DFT results

When hexagonal Bi1 K1 Sn1 (P6$_{3}$mc, #186) is calculated with r2SCAN+rVV10, the effective mass of conduction electrons within the a–b plane is 0.16 m0 and the c-axis electron effective mass is 0.11 m0. When monoclinic Cl6 Co2 Cu1 (C2/c, #15) is calculated with r2SCAN+U+rVV10, the AFM–PM transition temperature T$_{N}$ is 39 K, the T$_{MFA}$ is 69 K, the Θ$_{CW}$ is -49 K, the magnon band width is 38 meV, the maximum spin-wave velocity is 4.4 km s⁻¹ and the lowest spin-wave speed c$_{min}$ is 2.9 km s⁻¹. We ran HSE on cubic Se8 Zn9 (Fm-3m, #225) (on the lattice of Co9Se8) and found that its calculated energy band gap is 0.00 eV. When Y4PSeS2 (P2/m) is calculated with r²SCAN, the luminous transmittance T$_{lum}$ for a 10 nm thin film is 81 %, the spectral width of the indefinite-permittivity range is 0.00 eV and the average interband ε₂ between 800 and 2500 nm is 12. When trigonal Ag2 In2 Mg1 Sr1 (P-3m1, #164) (+4.5% shear strain between [1-100] and [0001]) is calculated with LDA (VWN), the calculated energy band gap is 0.00 eV. When orthorhombic Pd1 Ta3(100) surface (Cmmm, #65) (3.4 Å film) is calculated with HSE, the calculated energy band gap is 0.00 eV. When Mo4WAl (C2/m) is calculated with GGA-PBEsol, the cell volume per atom is 15.2 Å³ per atom. When Sc9Ni2Pd (Immm) is calculated with DFT-LDA (remark: doubtful: it includes the strain energy of another functional's geometry), the ΔH$_{mix}$ relative to Sc$_{3}$Ni (Immm) and Sc$_{3}$Pd (Immm) is 4.782 meV/atom.